Computed values

formula  space group  method  result
Cu(IO₃)₂·2H₂O  P2₁/c, monoclinic  r2SCAN+rVV10  mean Bader charge (Cu) 1.31 e; mean Bader charge (H) 0.66 e; mean Bader charge (I) 2.71 e; mean Bader charge (O) -1.17 e
V3MoGa2C2  P3m1  r2SCAN  mean Bader charge (V) 1.22 e; mean Bader charge (Mo) 0.82 e; mean Bader charge (Ga) -0.54 e; mean Bader charge (C) -1.71 e
Al₄Ni₁₅V  P4/mmm, tetragonal  r2SCAN  mean Bader charge (V) 1.17 e; mean Bader charge (Ni) -0.62 e; mean Bader charge (Al) 2.04 e
CrO₈P₂Sn  P2₁/m, monoclinic  r2SCAN+U  mean Bader charge (Cr) 1.58 e; mean Bader charge (Sn) 2.69 e; mean Bader charge (P) 3.88 e; mean Bader charge (O) -1.50 e
Ga₃Ni₂Ti₃  P6̄2m, hexagonal  r2SCAN  mean Bader charge (Ti) 1.35 e; mean Bader charge (Ni) -1.23 e; mean Bader charge (Ga) -0.53 e
PrPt₅  P6/mmm, hexagonal  r2SCAN  mean Bader charge (Pr) 1.86 e; mean Bader charge (Pt) -0.37 e
Fe₃Ni  P4/mmm, tetragonal  r2SCAN  mean Bader charge (Fe) 0.14 e; mean Bader charge (Ni) -0.43 e
Br₄TlY  C2/m, monoclinic  r2SCAN+rVV10  mean Bader charge (Tl) 0.70 e; mean Bader charge (Y) 2.09 e; mean Bader charge (Br) -0.70 e
CuO₃Ta  C2/m, monoclinic  r2SCAN  mean Bader charge (Cu) 0.68 e; mean Bader charge (Ta) 3.01 e; mean Bader charge (O) -1.23 e
La2AgAu3In4  P-4m2  r2SCAN  mean Bader charge (La) 1.62 e; mean Bader charge (Ag) -0.48 e; mean Bader charge (Au) -1.24 e; mean Bader charge (In) 0.24 e
Ni₄RhZn₅  P4/mmm, tetragonal  r2SCAN  mean Bader charge (Ni) -0.22 e; mean Bader charge (Rh) -0.52 e; mean Bader charge (Zn) 0.28 e
Ba₂O₈Se₃  P1̄, triclinic  r2SCAN  mean Bader charge (Ba) 1.69 e; mean Bader charge (Se) 2.02 e; mean Bader charge (O) -1.18 e
K₄O₁₉S₄V₂  P1̄, triclinic  r2SCAN  mean Bader charge (K) 0.92 e; mean Bader charge (V) 2.28 e; mean Bader charge (S) 4.03 e; mean Bader charge (O) -1.28 e
gallium monoselenide  C2/m, monoclinic  r2SCAN+rVV10  mean Bader charge (Ga) 0.76 e; mean Bader charge (Se) -0.76 e
AlMg₂Zn  Amm2, orthorhombic  r2SCAN  mean Bader charge (Mg) 1.47 e; mean Bader charge (Zn) -1.75 e; mean Bader charge (Al) -1.20 e
Ag₃Y  Pm3̄n, cubic  r2SCAN  mean Bader charge (Y) 1.70 e; mean Bader charge (Ag) -0.57 e
YSc2Pd4In  R-3m  r2SCAN  mean Bader charge (Y) 1.68 e; mean Bader charge (Sc) 1.61 e; mean Bader charge (Pd) -1.29 e; mean Bader charge (In) 0.27 e
Al₃Gd₂Ge₄  Cmce, orthorhombic  r2SCAN  mean Bader charge (Gd) 1.49 e; mean Bader charge (Al) 1.47 e; mean Bader charge (Ge) -1.84 e
CuNi₆Ta  P6̄m2, hexagonal  r2SCAN  mean Bader charge (Ta) 1.29 e; mean Bader charge (Ni) -0.24 e; mean Bader charge (Cu) 0.13 e
Mg₅SSe₄  Immm, orthorhombic  r2SCAN  mean Bader charge (Mg) 1.69 e; mean Bader charge (Se) -1.69 e; mean Bader charge (S) -1.73 e
Bi₂MnO₆Y  P1, triclinic  r2SCAN+U  mean Bader charge (Y) 2.22 e; mean Bader charge (Bi) 1.87 e; mean Bader charge (Mn) 1.83 e; mean Bader charge (O) -1.30 e
MnMo₄V₅  P4/mmm, tetragonal  r2SCAN  mean Bader charge (V) 0.63 e; mean Bader charge (Mo) -0.66 e; mean Bader charge (Mn) -0.49 e
CuInNb₂  P4/mmm, tetragonal  r2SCAN  mean Bader charge (Nb) 0.49 e; mean Bader charge (Cu) -0.61 e; mean Bader charge (In) -0.36 e
Ge₃Pd₄SnY₂  P4̄m2, tetragonal  r2SCAN  mean Bader charge (Y) 1.79 e; mean Bader charge (Pd) -0.85 e; mean Bader charge (Sn) 0.35 e; mean Bader charge (Ge) -0.17 e
Y4SiSe2  Cmcm  r2SCAN+rVV10  mean Bader charge (Y) 1.47 e; mean Bader charge (Si) -2.41 e; mean Bader charge (Se) -1.74 e
Rb₃S₆ThY₂  C2/m, monoclinic  r2SCAN+rVV10  mean Bader charge (Rb) 0.78 e; mean Bader charge (Y) 1.96 e; mean Bader charge (Th) 2.27 e; mean Bader charge (S) -1.42 e
AgAlCl₆Tl₂  P3̄m1, trigonal  r2SCAN+rVV10  mean Bader charge (Tl) 0.79 e; mean Bader charge (Ag) 0.61 e; mean Bader charge (Al) 2.47 e; mean Bader charge (Cl) -0.78 e
ilmenite-type manganese metastannate  -  r2SCAN+U  mean Bader charge (Mn) 1.55 e; mean Bader charge (Sn) 2.52 e; mean Bader charge (O) -1.36 e
Al₂PrZn₂  I4/mmm, tetragonal  r2SCAN  mean Bader charge (Pr) 1.42 e; mean Bader charge (Zn) -1.37 e; mean Bader charge (Al) 0.66 e
GaSc₂Zn₂  C2/m, monoclinic  r2SCAN  mean Bader charge (Sc) 1.50 e; mean Bader charge (Zn) -1.02 e; mean Bader charge (Ga) -0.96 e
KYMnSe3  Cmcm  r2SCAN+rVV10  mean Bader charge (K) 0.83 e; mean Bader charge (Y) 1.95 e; mean Bader charge (Mn) 1.01 e; mean Bader charge (Se) -1.26 e
AuI₂K₅O₂  Pbam, orthorhombic  r2SCAN+rVV10  mean Bader charge (K) 0.80 e; mean Bader charge (Au) 0.08 e; mean Bader charge (O) -1.25 e; mean Bader charge (I) -0.79 e